Calculated properties

BiSc(BO3)2 (R-3)
functional: r2SCAN, harmonic
r2SCAN first phonon gap ω_top/ω_bottom (no gap = 1): 1.25
vibrational zero-point energy at the r²SCAN level: 92.4 meV/atom
phonon entropy at 298 K calculated with r2SCAN: 176 J/(mol K)

Cr-Ni-Cu compound Cr3Ni12Cu (P4/mmm)
functional: r2SCAN meta-GGA
convex hull distance ΔE_hull: 31 meV/atom
cohesive energy: 4.36 eV/atom
DOS at EF: 1.01 per eV per atom
bare linear specific-heat coefficient γb: 38.2 mJ/(mol K²)
density ρ: 8.79 g/cc

Mg-Rh-Ag compound Mg4RhAg (P4/mmm), at 4.5 GPa
functional: PBEsol+DMFT
electronic specific heat coefficient: 3.996 mJ/(mol K²)

Rh-Au-Ag compound RhAuAg4 (Pmmm)
functional: PBEsol+DMFT
electronic specific heat coefficient: 13.350 mJ/(mol K²)

scandium hafnium nitride ScHf2N3 (P-3m1)
functional: r2SCAN, quasi-harmonic to first order, at constant pressure, with the electrons' part, if any
Cp(300 K) from r2SCAN: 119.4 J/(mol K)

Hf4GaAsN2 (P-6m2)
functional: r2SCAN meta-GGA
convex hull distance ΔE_hull: 112 meV/atom
cohesive energy: 6.38 eV/atom
DOS at EF: 0.33 per eV per atom
bare linear specific-heat coefficient γb: 6.24 mJ/(mol K²)
density ρ: 12 g/cc
formation energy per atom including spin-orbit coupling: -1.284 eV/atom

calcium copper oxide CaCuO2 (P4/mmm)
functional: PBEsol+DMFT
electronic specific heat coefficient: 3.872 mJ/(mol K²)

vanadium nickel germanide V12NiGe3 (Pmmm)
functional: r2SCAN meta-GGA
convex hull distance ΔE_hull: 15 meV/atom
cohesive energy: 4.84 eV/atom
DOS at EF: 1.14 per eV per atom
bare linear specific-heat coefficient γb: 43.2 mJ/(mol K²)
density ρ: 7.03 g/cc

yttrium ruthenium tin silicide Y2Ru5SnSi2 (P4/mbm)
functional: r2SCAN meta-GGA
convex hull distance ΔE_hull: 0.0 meV/atom
cohesive energy: 5.92 eV/atom
DOS at EF: 0.30 per eV per atom
bare linear specific-heat coefficient γb: 7.0 mJ/(mol K²)
density ρ: 8.69 g/cc
formation energy per atom including spin-orbit coupling: -0.683 eV/atom

Pd-Pt-Au compound Pd5Pt2Au5 (C2/m)
functional: r2SCAN meta-GGA
convex hull distance ΔE_hull: 41 meV/atom
cohesive energy: 4.13 eV/atom
DOS at EF: 0.76 per eV per atom
bare linear specific-heat coefficient γb: 21.6 mJ/(mol K²)
density ρ: 16.48 g/cc
formation energy per atom including spin-orbit coupling: -0.064 eV/atom

Ni-Rh compound Ni3Rh8 (C2/m)
functional: r2SCAN meta-GGA
convex hull distance ΔE_hull: 40 meV/atom
cohesive energy: 5.19 eV/atom
DOS at EF: 1.23 per eV per atom
bare linear specific-heat coefficient γb: 32.0 mJ/(mol K²)
density ρ: 11.56 g/cc

nickel palladium titanium oxide Ni2PdTiO6 (R3)
functional: r2SCAN+U
CV,m at 50 K: 15 J/(mol K)
CV,m at 100 K: 63 J/(mol K)
CV,m at 200 K: 146 J/(mol K)
CV,m at 298 K: 189 J/(mol K)
CV,m at 600 K: 231 J/(mol K)
CV,m at 1000 K: 243 J/(mol K)